Calculated properties

tetragonal Y2PdMn3In4 (P-4m2) was studied in HSE06 (remark: another spin order may be lower), where its total magnetic moment per formula unit equals 12.79 μB.